Computed values

| Formula | Symmetry | Theory | Result |
|---|---|---|---|
| Ta3W5 | P4/mmm | DFT-r2SCAN | convex hull distance ΔE$_{hull}$ 0.0 meV atom⁻¹; crystal binding energy relative to isolated atoms 8.08 eV per atom; DOS at E$_F$ 0.42 per eV per atom; Sommerfeld parameter γ from the bare DOS at E$_F$ 8.00 mJ/(mol K²); density ρ 18.31 g/cm^3; formation enthalpy with spin-orbit coupling -0.115 eV per atom |
| PtCo$_3$ | C2/m | DFT-r2SCAN | convex hull distance ΔE$_{hull}$ 87 meV atom⁻¹; crystal binding energy relative to isolated atoms 4.99 eV per atom; DOS at E$_F$ 0.73 per eV per atom; Sommerfeld parameter γ from the bare DOS at E$_F$ 6.92 mJ/(mol K²); density ρ 12.72 g/cm^3; formation enthalpy with spin-orbit coupling -0.027 eV per atom |
| ZnIr$_2$Ni$_8$ | C2/m | DFT-r2SCAN | convex hull distance ΔE$_{hull}$ 19 meV atom⁻¹; crystal binding energy relative to isolated atoms 4.85 eV per atom; DOS at E$_F$ 0.97 per eV per atom; Sommerfeld parameter γ from the bare DOS at E$_F$ 25.2 mJ/(mol K²); density ρ 12.07 g/cm^3; formation enthalpy with spin-orbit coupling -0.040 eV per atom |
| BaLaRhO4 | I4mm | DFT-r2SCAN | convex hull distance ΔE$_{hull}$ 26 meV atom⁻¹; crystal binding energy relative to isolated atoms 5.77 eV per atom; DOS at E$_F$ 0.03 per eV per atom; Sommerfeld parameter γ from the bare DOS at E$_F$ 0.49 mJ/(mol K²); density ρ 7.22 g/cm^3 |